NbO₂I in Pnma, No. 62, free carriers (electrons) by r2SCAN + SOC (remark: The undoped crystal's own electrons and holes change the coefficient by 10 μV/K or more up to 10¹⁸ per cm³ at 900 K, and the second set's often at heavier doping and lower temperature too. Those values hang on the gap, and on giving electrons and holes the same relaxation time. r2SCAN usually makes a gap too narrow. HSE06 gives these bands a gap of 1.67 eV) → Seebeck coefficient at 300 K and a carrier concentration of 1e+18 cm⁻³ -505 μV K⁻¹, Seebeck coefficient at 300 K and a carrier concentration of 1e+19 cm⁻³ -310 μV K⁻¹, Seebeck coefficient at 300 K and a carrier concentration of 1e+20 cm⁻³ -139 μV K⁻¹, Seebeck coefficient at 300 K and a carrier concentration of 1e+21 cm⁻³ -82 μV K⁻¹
Ti6ZnTe2 in P-62m by r2SCAN meta-GGA → reflectivity (450 nm) 54 %, reflectivity (550 nm) 52 %, reflectivity (633 nm) 55 %, reflectivity (650 nm) 55 %
MgRuSn in P4/nmm, No. 129 by r2SCAN meta-GGA → free-carrier plasma frequency 2.54 eV, rms band velocity at the Fermi level 3.39 ×10⁵ m/s, figure of merit ρ0λ 28.4 ×10⁻¹⁶ Ω m², minimum plasma energy ħω_p 1.29 eV, maximum plasma energy ħω_p 2.98 eV, product of resistivity and electron mean free path along the most favourable axis 21.6 ×10⁻¹⁶ Ω m²
CuMg₂GaSe₄ in I4̄2m, No. 121 by r2SCAN meta-GGA → average on-site harmonic force constant for copper 49 N/m, average on-site harmonic force constant for magnesium 102 N/m, average on-site harmonic force constant for gallium 150 N/m, average on-site harmonic force constant for selenium 128 N/m
V5Si2P in I4/mcm by r2SCAN meta-GGA → Re(ε) at 633 nm 1.1, ε2 at 633 nm 21
CoInSn₄ in C2/c, No. 15 by r2SCAN meta-GGA → magnetic moment at the Co site 0.92 μB
SrSiF6 in Fm-3m by r2SCAN meta-GGA → closest Si–F contact distance 1.69 Å, closest Sr–F contact distance 2.41 Å
MgTi₂Si₄O₁₂ in P1, No. 1 by r2SCAN+U → band gap pressure coefficient -1.5 meV/GPa, calculated band gap volume deformation potential 0.18 eV, calculated derivative of the smallest direct gap with respect to ln V 0.19 eV, fractional change in magnetic moment per fractional change in volume 0.24, B 126 GPa